1. orthorhombic Ba-Sr-Ir compound BaSr3Ir (#36): r2SCAN+rVV10 energy above hull (E_hull) 14 meV per atom, cohesive energy 3.28 eV per atom, density of states at the Fermi energy 0.56 per eV per atom, band-structure Sommerfeld coefficient γ_band 6.60 mJ/(mol K²), mass density 4.32 g/cm^3, formation energy per atom including spin-orbit coupling -0.122 eV per atom
2. monoclinic sodium thallium copper fluoride (NaTl2Cu2F6) (#12): r2SCAN energy above hull (E_hull) 132 meV per atom, cohesive energy 3.55 eV per atom, density of states at the Fermi energy 0.91 per eV per atom, band-structure Sommerfeld coefficient γ_band 23.4 mJ/(mol K²), mass density 6.34 g/cm^3, formation energy per atom including spin-orbit coupling -1.851 eV per atom
3. tetragonal strontium iridium zinc germanide (Sr2IrZn3Ge4) (#115): r2SCAN energy above hull (E_hull) 94 meV per atom, cohesive energy 3.47 eV per atom, density of states at the Fermi energy 0.43 per eV per atom, band-structure Sommerfeld coefficient γ_band 10.2 mJ/(mol K²), mass density 7.17 g/cm^3, formation energy per atom including spin-orbit coupling -0.402 eV per atom
4. tetragonal cobalt vanadium silicide (Co2VSi) (#123): r2SCAN energy above hull (E_hull) 152 meV per atom, cohesive energy 5.01 eV per atom, density of states at the Fermi energy 0.45 per eV per atom, band-structure Sommerfeld coefficient γ_band 4.20 mJ/(mol K²), mass density 7.55 g/cm^3
5. Y8SnAs3Te4 (R-3m): r2SCAN+rVV10 energy above hull (E_hull) 18 meV per atom, cohesive energy 5.24 eV per atom, density of states at the Fermi energy 0.36 per eV per atom, band-structure Sommerfeld coefficient γ_band 13.6 mJ/(mol K²), mass density 5.92 g/cm^3, formation energy per atom including spin-orbit coupling -1.644 eV per atom
6. monoclinic gold tin germanide (Au6SnGe2) (#12): r2SCAN energy above hull (E_hull) 78 meV per atom, cohesive energy 3.46 eV per atom, density of states at the Fermi energy 0.33 per eV per atom, band-structure Sommerfeld coefficient γ_band 6.93 mJ/(mol K²), mass density 13.43 g/cm^3, formation energy per atom including spin-orbit coupling 0.051 eV per atom
7. tetragonal cobalt platinum tin oxide (CoPtSnO6) (#102): r2SCAN+U energy above hull (E_hull) 83 meV per atom, density of states at the Fermi energy 0.23 per eV per atom, band-structure Sommerfeld coefficient γ_band 4.86 mJ/(mol K²), mass density 7.84 g/cm^3, formation energy per atom including spin-orbit coupling -1.166 eV per atom
8. orthorhombic yttrium germanide (YGe) (#63): r2SCAN energy above hull (E_hull) 28 meV per atom, cohesive energy 4.95 eV per atom, density of states at the Fermi energy 0.46 per eV per atom, band-structure Sommerfeld coefficient γ_band 2.16 mJ/(mol K²), mass density 5.87 g/cm^3
9. Hf4MoS (C2/m): r2SCAN energy above hull (E_hull) 59 meV per atom, cohesive energy 6.24 eV per atom, density of states at the Fermi energy 0.52 per eV per atom, band-structure Sommerfeld coefficient γ_band 7.38 mJ/(mol K²), mass density 11.66 g/cm^3, formation energy per atom including spin-orbit coupling -0.567 eV per atom
10. Cu3Te2 (P4mm): r2SCAN energy above hull (E_hull) 39 meV per atom, cohesive energy 3.29 eV per atom, density of states at the Fermi energy 0.37 per eV per atom, band-structure Sommerfeld coefficient γ_band 4.30 mJ/(mol K²), mass density 7.55 g/cm^3, formation energy per atom including spin-orbit coupling -0.042 eV per atom
11. CaMn3V4O12 (C2/m): r2SCAN+U energy above hull (E_hull) 25 meV per atom, density of states at the Fermi energy 0.05 per eV per atom, band-structure Sommerfeld coefficient γ_band 2.4 mJ/(mol K²), mass density 4.91 g/cm^3
12. Ba2Zn3In4Al (P-4m2): r2SCAN energy above hull (E_hull) 33 meV per atom, cohesive energy 2.57 eV per atom, density of states at the Fermi energy 0.35 per eV per atom, band-structure Sommerfeld coefficient γ_band 8.2 mJ/(mol K²), mass density 6.19 g/cm^3